DFT results

With r2SCAN, we obtain for Au₄Ti₃Zr in P4mm an unscreened Drude plasma energy of 3.75 eV, an unscreened plasma energy (minimum over polarisation directions) of 3.01 eV, a lowest plasmon energy ħω_pl of 12.78 eV, a solar absorptance of an opaque sample of 44 %, a visible light transmission (VLT) through a 10 nm film of 20 % and a spectral extent of optical hyperbolicity of 0.00 eV.

With r²SCAN+rVV10, we obtain for Bi₄Au₂Sr in Cmmm an unscreened Drude plasma energy of 4.62 eV, an unscreened plasma energy (minimum over polarisation directions) of 3.56 eV, a lowest plasmon energy ħω_pl of 11.96 eV, a −ε1/ε2 at 633 nm of 1.1, a solar absorptance of an opaque sample of 32 % and a visible light transmission (VLT) through a 10 nm film of 36 %.

Calculations on LuOs2Si2 in I4/mmm with r2SCAN yield an unscreened Drude plasma energy of 4.75 eV, an unscreened plasma energy (minimum over polarisation directions) of 4.48 eV, a lowest plasmon energy ħω_pl of 21.49 eV, a −ε1/ε2 at 633 nm of 0.08, a solar absorptance of an opaque sample of 47 % and a visible light transmission (VLT) through a 10 nm film of 47 %.

With r2SCAN, we obtain for Au₂La₃O in C2/c an unscreened Drude plasma energy of 2.36 eV, an unscreened plasma energy (minimum over polarisation directions) of 2.08 eV, a lowest plasmon energy ħω_pl of 11.77 eV, a −ε1/ε2 at 633 nm of 0.54, a solar absorptance of an opaque sample of 45 % and a visible light transmission (VLT) through a 10 nm film of 48 %.